First-principles data

[a learned potential] glassy Si0.39Sc0.29Al0.26Y0.06O1.7: mass density ρm = 3.012 g/cc, atom density = 77.041 atoms/nm³, coordination number averaged over all cations = 4.741
[r2SCAN+rVV10] Sc3Se5 in P-1: D_calc = 4.58 g/cc, E_hull (compound itself excluded from the hull) = 29 meV atom⁻¹, cohesive energy per atom = 5.09 eV atom⁻¹
[r2SCAN+rVV10] Mg4ZnO5 in C2/m: D_calc = 4.33 g/cc, E_hull (compound itself excluded from the hull) = 14 meV atom⁻¹, cohesive energy per atom = 5.06 eV atom⁻¹
[r2SCAN+rVV10] WAs2 in C2/m: D_calc = 10.96 g/cc, E_hull (compound itself excluded from the hull) = 4 meV atom⁻¹, cohesive energy per atom = 4.93 eV atom⁻¹, density of states at the Fermi level = 0.34 per eV per atom
[r2SCAN meta-GGA] Sr2YbReO6 in Fm-3m: D_calc = 7.56 g/cc
[r2SCAN meta-GGA] Bi2MgO4 in C2/m: D_calc = 7.99 g/cc, E_hull (compound itself excluded from the hull) = 49 meV atom⁻¹, cohesive energy per atom = 4.24 eV atom⁻¹
[rev-vdW-DF2] tetradymite-type Bi2Te2Se: D_calc = 7.59 g/cc, E_hull (compound itself excluded from the hull) = -10 meV atom⁻¹ [expt.: density 8.08 g/cm³ (kawazulite, calculated from X-ray cell)]
[r2SCAN meta-GGA] Ti3Ag2Ge3 in Pmmn: D_calc = 7.24 g/cc, E_hull (compound itself excluded from the hull) = 62 meV atom⁻¹, cohesive energy per atom = 4.36 eV atom⁻¹, density of states at the Fermi level = 0.38 per eV per atom
[r2SCAN meta-GGA] NbFe2Au7 in P4/nmm: D_calc = 16.04 g/cc, E_hull (compound itself excluded from the hull) = 5 meV atom⁻¹, cohesive energy per atom = 4.02 eV atom⁻¹
[r2SCAN+rVV10] LaNi3 in Pmma: D_calc = 8.31 g/cc, cohesive energy per atom = 4.95 eV atom⁻¹, density of states at the Fermi level = 0.766 per eV per atom
[r2SCAN meta-GGA] La6UN8 in Fm-3m: D_calc = 6.91 g/cc, cohesive energy per atom = 6.03 eV atom⁻¹
[r2SCAN meta-GGA] Rh3AlBi2 in P63/mcm: D_calc = 10.39 g/cc, E_hull (compound itself excluded from the hull) = 345 meV atom⁻¹, cohesive energy per atom = 4.23 eV atom⁻¹, density of states at the Fermi level = 0.33 per eV per atom